Simulation summary

DFT-r2SCAN gives Y3Mg2Ga (P-3m1) an enthalpy of formation of -0.30 eV/atom.

r²SCAN+U predicts that Sr2FeAlO6 (strontium iron aluminum oxide) (Fm-3m) has an enthalpy of formation of -2.58 eV/atom.

rSCAN gives K2NaAu3C6 (C2/m) (remark: doubtful: it includes the strain energy of another functional's geometry) an enthalpy of formation of 0.16 eV/atom.

DFT-r2SCAN gives La3Au5 intermetallic (Fdd2) an enthalpy of formation of -0.85 eV/atom.

r²SCAN+D4 predicts that AlSe (aluminum selenide) (Pnnm) has an enthalpy of formation of -0.75 eV/atom.

r²SCAN-L gives V6N (vanadium nitride) (P-31m) an enthalpy of formation of -0.30 eV/atom.

DFT-r2SCAN gives LiAc2IrO6 (lithium actinium iridium oxide) (P2_1/c) an enthalpy of formation of -2.59 eV/atom.

DFT-r2SCAN predicts that Ca6Sn2Ge (calcium tin germanide) (P-62m) has an enthalpy of formation of -0.72 eV/atom.